## tetragonal Mn3Co4Ge (space group I4/mmm)
DFT (r2SCAN) results
remark: the magnetic order is undecided
highest magnetic moment on any atom: 3.77 μB
spontaneous magnetization: 1.00 T
magnitude of the spin polarization at the Fermi level: 9 %

## orthorhombic ordered BaSn0.5Ge0.5 (space group Amm2)
DFT (r2SCAN) results
average QTAIM charge of Ba: 1.16 e
average QTAIM charge of Sn: -1.06 e
average QTAIM charge of Ge: -1.27 e

## tetragonal TiGa3 (112) deposited on tetragonal MgH2 (100)
r²SCAN+rVV10 results
closest atomic contact across the interface: 1.76 Å
potential step due to the interface dipole: 0.50 eV

## orthorhombic Ti5C4N (space group Immm)
MACE-MPA-0 (machine-learned potential) results
formation energy per atom: -1.07 eV atom⁻¹